La3GaN in Imma | r²SCAN | unit-cell volume (20 atoms) 519.6 Å³
wurtsalt ZnZrN2 in P3m1 | r²SCANh | cell volume V (Z = 1) 48.92 Å³
TaVO5 in P21/m, monoclinic | GGA-PBEsol | cell volume V (Z = 2) 179.6 Å³
KAuO in I4/mmm, tetragonal | MACE-MPA-0 (machine-learned potential) | unit cell volume 564.1 Å³ | number of formula units Z 8
SrPt2Al2 in I4/mmm | r²SCAN | volume of the conventional unit cell (Z = 2) 198.2 Å³ | volume per atom 19.82 Å³
BaSrNi4Zn6 in Amm2, orthorhombic | GGA-PBEsol | unit cell volume 407.6 Å³ | number of atoms in the cell 24
lithium orthoplumbate in Cmcm, orthorhombic | r²SCAN | volume of the conventional unit cell (Z = 4) 390.6 Å³
Au4SbPBi2 in I-4 | MACE-MPA-0 (machine-learned potential) | unit cell volume 413.4 Å³ | number of formula units Z 2 | volume per atom 25.84 Å³